First-principles data

crystal, symmetry, functional, result
tetragonal Mg₁₂AgIn₃, P4/mmm, DFT-r2SCAN, density of states at the Fermi level 0.36 per eV per atom
orthorhombic NaInOSe, Pmc2₁, DFT-r2SCAN, electron effective mass 0.27 m₀
tetragonal La₅Cu₄P₄O₄Cl₂, I4/mmm, DFT-r2SCAN, stiffness coefficient c11 173 GPa; stiffness coefficient c12 47.1 GPa; stiffness coefficient c13 61.8 GPa; stiffness coefficient c33 104 GPa; stiffness coefficient c44 41.0 GPa; stiffness coefficient c66 55.0 GPa
hexagonal CaMg₂Zn₃, P6₃/mmc, DFT-r2SCAN, width of the photon-energy range with hyperbolic dispersion 0.00 eV; mean interband ε″ (800–2500 nm) 58